Computed values

formula & space group & functional & cell volume (16 atoms) [Å³] & volume per atom [Å³] \\
\hline
Mg2Zn2SSe2Te & Amm2, No. 38 & MACE-MPA-0 (machine-learned potential) & 417.1 & 26.07 \\